According to r²SCAN, RhPS (P213) has a Raman shift of the strongest line of 437 1/cm, an area percentage of the strongest Raman peak of 52, an absolute Raman efficiency of the dominant peak of 6700 ×10⁻⁹ per cm per sr, a total Raman efficiency S_tot of 13000 ×10⁻⁹ per cm per sr and a mean optical dielectric constant of 15.65.
According to r2SCAN+rVV10 and r2SCAN, Ag3VSe4 (P-43m, #215) has a Raman shift of the strongest line of 186 1/cm, an area percentage of the strongest Raman peak of 40, an absolute Raman efficiency of the dominant peak of 3100 ×10⁻⁹ per cm per sr, a total Raman efficiency S_tot of 7800 ×10⁻⁹ per cm per sr and a mean optical dielectric constant of 6.24.
According to r²SCAN, PtIn6Ga2O8 (Fm-3m, #225) has a Raman shift of the strongest line of 254 1/cm, an area percentage of the strongest Raman peak of 79, an absolute Raman efficiency of the dominant peak of 3900 ×10⁻⁹ per cm per sr, a total Raman efficiency S_tot of 5000 ×10⁻⁹ per cm per sr and a mean optical dielectric constant of 6.63.
According to r²SCAN, Cu6GeWS8 (P63mc) has a Raman shift of the strongest line of 336 1/cm, an area percentage of the strongest Raman peak of 43, an absolute Raman efficiency of the dominant peak of 7100 ×10⁻⁹ per cm per sr, a total Raman efficiency S_tot of 17000 ×10⁻⁹ per cm per sr and a mean optical dielectric constant of 7.17.
According to r²SCAN, CaTiF6 (Fm-3m) has a Raman shift of the strongest line of 654 1/cm, an area percentage of the strongest Raman peak of 54, an absolute Raman efficiency of the dominant peak of 43 ×10⁻⁹ per cm per sr, a total Raman efficiency S_tot of 79 ×10⁻⁹ per cm per sr and a mean optical dielectric constant of 2.05.
At the r²SCAN level, AgCuSc2O4 (P-6m2, #187) shows a Raman shift of the strongest line of 707 1/cm, an area percentage of the strongest Raman peak of 47, an absolute Raman efficiency of the dominant peak of 360 ×10⁻⁹ per cm per sr, a total Raman efficiency S_tot of 770 ×10⁻⁹ per cm per sr and a mean optical dielectric constant of 5.46.